## manganese gallium boride (Mn$_{3}$GaB) (#221)
DFT (r2SCAN) results
cell volume (5 atoms): 66.00 Å³
volume per atom: 13.20 Å³